Task: estimate the SevenNet-0 (machine-learned potential) result for MgHgZnTe3 in Cm.
Answer: cell volume 1609 Å³ and number of formula units Z 8

Q: What does r2SCAN+U give for CuFeSc2O5 in Pna21?
A: The unit cell volume (36 atoms) is 412.6 Å³ and the volume per atom is 11.46 Å³.

Q: What does rVV10 give for C6H4Br2O2Se in Pc?
A: The cell volume (30 atoms) is 407.8 Å³ and the volume per atom is 13.59 Å³.

Task: estimate the r2SCAN+rVV10 result for Tl3Y3TiS8 in R-3m.
Answer: cell volume V (hexagonal axes) 1170 Å³ and number of formula units Z 3

Task: estimate the r2SCAN result for PtAl in P63/mmc.
Answer: volume of the conventional unit cell 66.43 Å³ and number of atoms in the cell 4

Q: What does r2SCAN give for Ca3Ni2O7 in Cmc21?
A: The volume of the conventional unit cell (48 atoms) is 518.9 Å³.

Q: What does r2SCAN give for 2H-AgCoO2?
A: The unit cell volume (Z = 2) is 86.97 Å³.

Q: What does PBEsol give for TiW2 in Fmmm?
A: The conventional cell volume is 188.2 Å³ and the number of formula units Z is 4.

Q: What does LDA give for MnPd2Pt in P4/mmm?
A: The unit cell volume (Z = 1) is 55.55 Å³.

Task: estimate the PBE result for monoclinic CaGe2O5.
Answer: unit-cell volume (32 atoms) 379.8 Å³ and volume per atom 11.87 Å³

Task: estimate the BEEF-vdW result for ZnCu7 in Fm-3m.
Answer: unit cell volume (32 atoms) 401.8 Å³

Q: What does r2SCAN give for B2 PdCu?
A: The cell volume is 26.46 Å³ and the number of atoms in the cell is 2.

Q: What does r2SCAN give for Ti2CS MAX phase?
A: The conventional cell volume is 99.68 Å³ and the number of atoms in the cell is 8.

Q: What does r2SCAN+rVV10 give for Ba3Si2As4 in C2/c?
A: The unit cell volume (36 atoms) is 1088 Å³.

Q: What does r2SCAN give for Mg2SnS4 in I-4?
A: The conventional cell volume (14 atoms) is 347.5 Å³ and the volume per atom is 24.82 Å³.

Task: estimate the r2SCAN+D3(BJ) result for Mg2Ga2S5 in P-3m1.
Answer: volume of the conventional unit cell 178.5 Å³ and number of atoms in the cell 9